DFT results

| Formula | Space group | Functional | Result |
|---|---|---|---|
| TaMoSe4 | Pmma | r2SCAN+D3(BJ) | volume of the unit cell 255.2 Å³; number of formula units Z 2 |
| ZrTiO4 | P-4m2 | SevenNet-l3i5 (machine-learned potential) | volume of the unit cell (6 atoms) 65.60 Å³ |
| Ti5WCo4 | P4/mmm | DFT-r2SCAN | volume of the unit cell (Z = 1) 135.3 Å³; volume per atom 13.53 Å³ |
| Ti2Co | Fd-3m | DFT-PBEsol | volume of the unit cell 1360 Å³; number of atoms in the cell 96 |
| Ge | Ia-3 | MACE-MPA-0 (machine-learned potential) | volume of the unit cell 347.3 Å³; number of atoms in the cell 16 |
| Lu6O3N2 | C2/m | PET-MAD-S 1.6 (machine-learned potential) | volume of the unit cell 319.9 Å³; number of atoms in the cell 22 |
| Ta2VMo2 | R-3m | DFT-r2SCAN | volume of the unit cell (hexagonal axes, Z = 3) 240.5 Å³ |
| KCdCrBr6 | P312 | DFT-HSE06 | volume of the unit cell (9 atoms) 302.5 Å³ |
| W2SeO9 | Cmmm | DFT-PBE | volume of the unit cell (Z = 2) 346.2 Å³ |
| Sc4Rh7Si6 | Im-3m | DFT-r2SCAN | volume of the unit cell 512.4 Å³; number of formula units Z 2 |
| Ag2CdSiTe4 | I-42m | r2SCAN+rVV10 | volume of the unit cell (16 atoms) 495.7 Å³ |
| Mg3Zn2O5 | I4/mmm | DFT-PBEsol | volume of the unit cell 190.1 Å³; number of atoms in the cell 20; volume per atom 9.505 Å³ |
| CaTiF5 | C2/c | SevenNet-0 (machine-learned potential) | volume of the unit cell 431.3 Å³; number of formula units Z 4 |
| Au2HgSiTe4 | I-42m | DFT (LDA) | volume of the unit cell (16 atoms) 473.3 Å³; volume per atom 29.58 Å³ |
| Sr2HfGeO6 | I4/m | DFT-r2SCAN | volume of the unit cell 246.0 Å³; number of formula units Z 2 |
| W2N | P-31m | DFT-PBEsol | volume of the unit cell (Z = 3) 108.9 Å³; volume per atom 12.10 Å³ |
| Sr2Pt4AgGa3 | P-4m2 | DFT-r2SCAN | volume of the unit cell (Z = 1) 198.8 Å³ |
| MoTaS2Se2 | P-6m2 | rev-vdW-DF2 | volume of the unit cell 119.4 Å³; number of formula units Z 1 |
| Cu5Al2 | R-3m | MACE-MPA-0 (machine-learned potential) | volume of the unit cell (hexagonal axes) 270.5 Å³; number of atoms in the cell 21 |
| Au3In | Pmm2 | r2SCAN+rVV10+SOC | volume of the unit cell 72.77 Å³; number of atoms in the cell 4 |
| Ni2GaAl | P4/mmm | SG4 | volume of the unit cell 47.22 Å³; number of formula units Z 1 |
| Sn2SeTe | P-6m2 | DFT-PBE | volume of the unit cell 122.8 Å³; number of formula units Z 1 |
| SnSi4Ge3C2 | Imm2 | GFN1-xTB (tight binding) | volume of the unit cell 360.0 Å³; number of atoms in the cell 20; volume per atom 18.00 Å³ |
| TiNiCuIn | F-43m | DFT (LDA) | volume of the unit cell 218.2 Å³; number of formula units Z 4 |
| GeSb2Se4 | I-4m2 | DFT-PBE | volume of the unit cell 372.2 Å³; number of formula units Z 2; volume per atom 26.59 Å³ |
| Mg3GaH | Pm-3m | DFT-r2SCAN | volume of the unit cell 80.15 Å³; number of atoms in the cell 5 |
| Hg5S3SeTe | R3m | DFT-PBEsol | volume of the unit cell (hexagonal axes) 666.4 Å³; number of formula units Z 3 |
| Pd3ZnSb8 | R-3 | DFT-r2SCAN | volume of the unit cell (hexagonal axes) 850.0 Å³; number of atoms in the cell 36 |
| GaBAsBi | R3m | DFT (LDA) | volume of the unit cell (hexagonal axes, 12 atoms) 244.2 Å³ |
| Hf2RuNi | Fm-3m | SevenNet-l3i5 (machine-learned potential) | volume of the unit cell (16 atoms) 268.0 Å³ |
| Mg2In3Sn4 | C2/m | DFT-r2SCAN | volume of the unit cell (18 atoms) 480.2 Å³ |
| Co6PdNi | Pmm2 | DFT-r2SCAN | volume of the unit cell (Z = 1) 90.32 Å³ |